Simulation summary

| formula | symmetry | case | theory | remark | result |
|---|---|---|---|---|---|
| Ca3Si2O7 (tricalcium disilicate) | P21/c | N atom occupying an O lattice site | r2SCAN, against HSE06's band edges | - | EC − ED 5.52 eV; deepest-level depth for N 2.11 eV |
| indium aluminum nitride In2AlN3 | Cmc21 | N monovacancy | a hydrogen-like model (on r2SCAN's band mass) | a hydrogen-like estimate | EC − ED 0.02 eV |